DFT results

intermetallic Ti₂NiGa₃ (Pmm2)
functional: r²SCAN
colour CIELAB (L*): 74
colour CIELAB (a*): 2
colour CIELAB (b*): 0.00
colour CIELAB (C*): 2